Simulation summary

| compound | symmetry | case | functional | result |
|---|---|---|---|---|
| Ba3SnO | Imma | (1 0 1) surface, outermost layer Ba, subsurface Ba2O2 and, on the other side, outermost layer Ba2Sn2, subsurface Ba | r2SCAN+rVV10 | average surface formation energy 0.77 J m-2; average isotropic surface stress (positive = tensile) 0.8 N/m |
| CuPt-ordered In0.5Ga0.5As | - | (01-18) surface, outermost layer As, subsurface InGaAs and, on the other side, outermost layer InGaAs, subsurface As | r2SCAN+rVV10 | average surface formation energy 0.72 J m-2; average isotropic surface stress (positive = tensile) 0.7 N/m |
| ordered Hg0.5Cd0.5Te | Pmn2_1 | (0 1 0) surface, outermost layer HgTe, subsurface HgTe and, on the other side, outermost layer CdTe, subsurface CdTe | r2SCAN+rVV10 | average surface formation energy 0.27 J m-2; average isotropic surface stress (positive = tensile) 0.3 N/m |
| Cu2CdSnTe3S | Cm | (1 1 -1) surface, outermost layer Cu, subsurface Te and, on the other side, outermost layer Te, subsurface Sn | r2SCAN+rVV10 | average surface formation energy 0.56 J m-2; average isotropic surface stress (positive = tensile) 0.5 N/m |
| PbZr3O8 | I-42m | (1 1 2) surface, outermost layer 2 O, subsurface 2 O and PbZr3 and, on the other side, outermost layer 2 O, subsurface O | DFT-r2SCAN | average surface formation energy 1.15 J m-2; occupied surface-state energy relative to the VBM 0.36 eV; unoccupied surface-state depth (E_c − E_ss) 0.66 eV; average isotropic surface stress (positive = tensile) 4.3 N/m |
| CuSnIrS4 | Imma | (100) surface, ending in Sn over S and, on the other side, ending in S over CuIrS2 | DFT-r2SCAN | average surface formation energy 0.72 J m-2; average isotropic surface stress (positive = tensile) 0.2 N/m |
| Zr4Cr4Si7 | I4/mmm | (2 1 0) surface, outermost layer Zr (out of ZrSi), subsurface ZrSi2 and, on the other side, outermost layer Si (out of ZrSi), subsurface ZrCr2 | DFT-r2SCAN | average surface formation energy 2.21 J m-2; average isotropic surface stress (positive = tensile) 0.3 N/m |
| antiperovskite Sr3PbO | Pm-3m | (1 0 0) surface, outermost layer SrPb, subsurface Sr2O and, on the other side, outermost layer Sr2O, subsurface SrPb | r2SCAN+rVV10 | average surface formation energy 0.94 J m-2; average isotropic surface stress (positive = tensile) 0.9 N/m |